First-principles data

hexagonal GeSb4Te7 (P-3m1, #164), Te 3d core level, reference: NiTe2, in space group 164 by r2SCAN meta-GGA => VBM-referenced binding energy (BE) 572.61 eV, ΔBE -0.01 eV, initial-state component of the XPS chemical shift -0.27 eV, screening contribution to the core-level shift 0.26 eV
LiVTe3O12 (P2) by r2SCAN meta-GGA => volume 12 Å^3/atom
triclinic Ti4Ta2NbMo2 (P-1, #2) by r2SCAN meta-GGA => Ti 3d partial density of states at the Fermi level per eV per Ti atom 1.22, Ta 5d partial density of states at the Fermi level per eV per Ta atom 0.79, Nb 4d partial density of states at the Fermi level per eV per Nb atom 1.02, Mo 4d partial density of states at the Fermi level per eV per Mo atom 0.57
tetragonal Ru5AlSi4 (P4/mmm, #123) by r2SCAN meta-GGA => bare plasma frequency ω_pl 5.30 eV, r.m.s. Fermi speed 9.06 ×10⁵ m/s, ρ_0 × λ 16.5 ×10⁻¹⁶ Ω m², ħω_p,min 4.48 eV, highest plasma frequency ω_p in any direction 5.67 eV, resistivity–mean free path product along the best axis 14.6 ×10⁻¹⁶ Ω m²
Cu2CoGeSe4 (Pmn21) by r2SCAN shifted to the HSE06 gap => a-axis refractive index at 589 nm 3.29, refractive index along the b axis at 589 nm 3.56, RI at 589 nm (along c) 3.46
C13H16O4 (P-1) by HSE06 hybrid DFT => calculated E_g (direct) 3.73 eV, calculated SOC-corrected band gap 3.71 eV
L11 PtCu (R-3m) by r2SCAN meta-GGA => real part of the dielectric constant at a wavelength of 633 nm -11, imaginary relative permittivity (2nk) at 633 nm 18
tetragonal Ti3Ni4Bi2Sb2 (I-42m, #121) by r2SCAN meta-GGA => rate of change of the band gap with pressure 1.7 meV/GPa, calculated dE_g/d ln V -0.20 eV, calculated hydrostatic deformation potential of the lowest direct gap (dE/d ln V) -1.16 eV, bulk modulus B 117 GPa
monoclinic SnPb3F4Br4 (Cm, #8) by rVV10 => minimum first-shell coordination distance d_min of Sn 2.216 Å, maximum first-shell Sn–neighbour separation r_max 2.341 Å
triclinic Ag8Hg7MoSb8Se16 (P1, #1) by r2SCAN+rVV10 => elastic shear modulus 7 GPa, Young's modulus 18 GPa
Zr5Al3P (P63/mcm) by r2SCAN meta-GGA => real part of the dielectric constant at a wavelength of 633 nm -0.01, imaginary relative permittivity (2nk) at 633 nm 18
Y2ScHfP4 (P2/m) by r2SCAN meta-GGA => nearest-neighbour Hf–P distance 2.65 Å, nearest-neighbour Sc–P distance 2.68 Å, nearest-neighbour Y–P distance 2.79 Å
monoclinic ordered InAs0.4Sb0.6 (C2/m, #12), neutral antimony vacancy (V_Sb) (site 1 of 2), 30-atom cell by HSE12 => density of states N(E) averaged over approximately E_F ± 0.4 eV 0.344 states/eV per atom
monoclinic IrWO6 (P2_1/c, #14) by r2SCAN meta-GGA => volume 13 Å^3/atom
orthorhombic CsNbB2O6 (Pmn2_1, #31) by HSE06 hybrid DFT => calculated band-gap energy 4.8 eV
tetragonal Rh4PdGa3 (P4/mmm, #123) by r2SCAN meta-GGA => interband part of Im ε(ω) at a photon energy of 3 eV 13, interband part of Im ε(ω) at a photon energy of 5 eV 7.0